Calculated properties

formula & symmetry & functional & result \\
\hline
tetragonal Sc-Ti-Ir compound Sc3TiIr4 & P4/mmm, no. 123 & PET-MAD-S 1.6 (machine-learned potential) & cell volume V 130.3 Å³; number of formula units Z 1 \\
Ga4AlSbAs4 & R3m & PBE & conventional cell volume (hexagonal axes) 758.4 Å³; number of formula units Z 3; volume per atom 25.28 Å³ \\
tetragonal Ti-Cu-Ga compound TiCu2Ga7 & I4/mmm, no. 139 & r²SCAN & unit cell volume (Z = 2) 313.8 Å³; volume per atom 15.69 Å³ \\
trigonal HgPb2Se2Te & P-3m1, no. 164 & PBEsol & cell volume (Z = 1) 167.5 Å³; volume per atom 27.92 Å³ \\
SrPdAs & P63/mmc & PET-OMAD-S (machine-learned potential) & unit cell volume (Z = 2) 138.8 Å³ \\
monoclinic In3AlGa2P4As2 & Cm, no. 8 & r²SCAN & conventional cell volume 569.7 Å³; number of formula units Z 2 \\
monoclinic IrPd3Si4 (iridium palladium silicide) & Pm, no. 6 & PBE & cell volume V 119.2 Å³; number of formula units Z 1; volume per atom 14.90 Å³ \\
ZrSnBr6 & C2/m & r²SCAN+rVV10 & volume of the unit cell 523.2 Å³; number of atoms in the cell 16; volume per atom 32.70 Å³ \\